Calculations on PaMo5O16 (No. 3) with HSE yield a calculated band gap of 1.77 eV.

With r²SCAN, we obtain for MgHg2CdS4 (I-42m) (remark: signs depend on the cell's orientation) a SHG tensor component d14 of 27.1 pm/V.

With r²SCAN+rVV10, we obtain for HoTe (100)/Nb5N6 (0001) a work per unit area to separate the interface into two free surfaces of 1.28 J m⁻², a minimum interfacial distance of 2.77 Å and a work function of HoTe minus that of Nb5N6 of -0.39 eV.

Calculations on the (010) surface plane of FePtCu (No. 44) (t_film = 9.1 Å) with r²SCAN yield a magnetic moment per atom of 1.17 Bohr magnetons per atom.

Calculations on Zn3Ga2Cr12S24 (No. 119) (at T = 300 K) with r²SCAN yield a phonon thermal conductivity in the a direction inside one 100 nm grain of 6.6 W/m-K, a b-axis lattice thermal conductivity of a single 100 nm grain of 6.6 W/m-K and a phonon thermal conductivity in the c direction inside one 100 nm grain of 4.1 W/m-K.

With r²SCAN+SOC, we obtain for Ag2PdSnF8 (No. 2) (remark: The undoped crystal's own electrons and holes change the coefficient by 10 μV/K or more up to 10¹⁸ per cm³ at 900 K, and the second set's often at heavier doping and lower temperature too. Those values hang on the gap, and on giving electrons and holes the same relaxation time. r2SCAN usually makes a gap too narrow. HSE06 gives these bands a gap of 2.94 eV; The holes are so heavy that they may hop rather than move in bands, which the calculation assumes) an intrinsic electrical conductivity in the most conductive direction divided by the relaxation time at 600 K of 0.00015 ×10¹⁸ per Ω m s, an intrinsic electrical conductivity in the most conductive direction divided by the relaxation time at 900 K of 0.013 ×10¹⁸ per Ω m s, a second-largest eigenvalue of the σ/τ tensor at zero doping and 600 K of 8.7e-06 ×10¹⁸ per Ω m s, a second-largest eigenvalue of the σ/τ tensor at zero doping and 900 K of 0.00072 ×10¹⁸ per Ω m s, an undoped conductivity-to-relaxation-time ratio in the third most conductive principal direction at 600 K of 8.3e-06 ×10¹⁸ per Ω m s and an undoped conductivity-to-relaxation-time ratio in the third most conductive principal direction at 900 K of 0.00062 ×10¹⁸ per Ω m s.

With PET-MAD-S 1.6 (machine-learned potential), we obtain for Pd4Cd3Ag2 (No. 71) a V/N of 16.8 A^3/atom.

With r²SCAN+rVV10, we obtain for C6H8ClN3O5 (No. 2) a ΔE(VB1–VB2) of 0.08 eV.

With r²SCAN+rVV10 with HSE06 band edges, we obtain for R-3c AlF3(0001) on R-3 In6WO12(0001) a valence band offset of AlF3 with respect to In6WO12 of -3.01 eV and a conduction band offset of AlF3 with respect to In6WO12 of 4.02 eV.

Calculations on BaBe2MnF8 (C2/m) with r²SCAN+U yield a magnetic moment on the manganese atom of 4.21 μ_B.

With r²SCAN, we obtain for BaPtZn4 (No. 51) an unscreened plasma energy of the conduction electrons of 4.32 eV, a smallest principal value of unscreened ħω_p of 2.71 eV, a lowest volume plasmon energy E_p of 10.46 eV, a −Re(ε)/Im(ε) at a wavelength of 633 nm of 0.79, a solar absorptance at zero transmittance of 34 % and a T_vis of a 10 nm film of 37 %.

Calculations on Sm3Mg7Ga4 (C2/m) with r²SCAN yield an enthalpy of formation of -0.40 eV/atom.

Calculations on Fe3Pd4Cu (No. 123) with r²SCAN yield a Re(ε) at 633 nm of -6.4 and an imaginary permittivity ε″ at 633 nm of 24.

Calculations on BaAgGa3 (I4mm) (+2.4% biaxial strain in the (001) plane, other dimensions held) with r²SCAN+D3(BJ) yield an electronic density of states near the Fermi level (within about 0.2 eV) of 0.406 states/eV per atom, an E_strain of 9.046 meV/atom and an average in-plane stress (tensile positive) of 2.639 GPa.

With r²SCAN+rVV10, we obtain for CNS2F5 (No. 2) an electron effective mass at 5° from [01−1] of 4.8 m_e, an electron effective mass at 9° from [111] of 7.0 m_e and an effective electron mass at 17° to the a direction of 13 m_e.

Calculations on K3PuSe4 (No. 13) with r²SCAN+rVV10 yield a Bader volume averaged over K sites of 22.1 Å3, a Bader volume averaged over Pu sites of 20.0 Å3 and a Bader volume averaged over Se sites of 41.6 Å3.